Simulation summary

Formula	Symmetry	Method	Result
Cs2NaRhBr6	P-3m1	r2SCAN+rVV10	quadrupole coupling size (Br) 290 MHz; highest NQR line (Br) 145 MHz
ScCm2TaO7	Imma	r²SCAN	quadrupole coupling size (Ta) 2197 MHz; highest NQR line (Ta) 466 MHz
Lu2Ge2O7	C2/m	r²SCAN	quadrupole coupling size (Ge) 28.0 MHz; highest NQR line (Ge) 4.66 MHz
Cs2NaTi3F12	R-3m	r2SCAN+U	quadrupole coupling size (Na) 1.93 MHz; highest NQR line (Na) 0.966 MHz; field gradient Vzz (Ti) 2.89 ×10²¹ V/m²; field gradient's asymmetry (Ti) 0.29; quadrupole coupling size (Ti) 17.2 MHz; highest NQR line (Ti) 3.66 MHz